DFT results

Ba4N2BrCl (R-3m)
functional: r²SCAN+rVV10 shifted to the HSE06 gap
refractive index for 589 nm light polarised normal to the c axis: 2.37
c-axis refractive index at 589 nm: 2.36

La2Pd3Cu2 (Cmcm, No. 63)
functional: PBEsol+DMFT at 600 K with a fixed double counting, paramagnetic
paramagnetic DMFT band gap: 0.0 eV
DMFT quasiparticle mass enhancement m*/mb: 1.01
electronic specific heat coefficient γ per formula unit from dynamical mean-field theory: 6.3 mJ/(mol K²)
maximum root-mean-square z component of the instantaneous local moment in DMFT: 0.68 μB
largest persistent on-site moment along one axis in the paramagnetic DMFT solution: 0.02 μB

junction between Ge and ZnS0.1875Se0.8125 (substrate: GaAs(110))
functional: HSE06+SOC
remark: this method failed a lab check: barrier for electrons
conduction-band offset (ZnS0.1875Se0.8125 minus Ge): 0.030 eV

YNiSn (P-62m, No. 189)
functional: r2SCAN
C_abs/V of a small sphere in water (400–700 nm): 13 μm²/μm³
C_abs/V of a small sphere in water (700–1350 nm): 3.6 μm²/μm³